Calculated properties

compound, symmetry, method, formation enthalpy [eV/atom]
monoclinic MnSb2Se5, "P2_1/m, monoclinic", r2SCAN+rVV10, -0.33